Within r2SCAN meta-GGA, KCu4P3 (space group R-3m) is found to have a unit cell volume (hexagonal axes, Z = 3) of 414.7 Å³ and a volume per atom of 17.28 Å³.